First-principles data

rhombohedral Ag3AuTeSe (space group R3, no. 146) | r2SCAN | unit cell volume (hexagonal axes): 432.7 Å³ | number of formula units Z: 3